Within DFT-r2SCAN, La3Rh4Ge4 (space group I-43m, No. 217) is found to have a wavelength at the reflectance minimum of 390 nm and a reflectance at the dip of 45 %.